First-principles data

## HfIrCu in No. 63, -1.6% (010) biaxial strain
r²SCAN results
longest Ir bond length in the first coordination shell: 3.097 Å
lattice strain perpendicular to the (010) planes: 1.913 %